{"compound": "hexagonal Y₃CuAl₃Ge₂", "space_group": "P6̄2m", "method": "DFT-PBEsol", "a-axis lattice constant [Å]": 6.953, "cell length c [Å]": 4.117, "volumetric mass density [g/cc]": 5.360, "average distance from each atom to its closest neighbor [Å]": 2.705, "minimum nearest-neighbour distance [Å]": 2.615}
{"compound": "α-manganese(II) sulfide", "method": "BLYP", "a-axis lattice constant [Å]": 5.241, "lab value": "a = 5.2 Å (face-centred cubic, X-ray diffraction)"}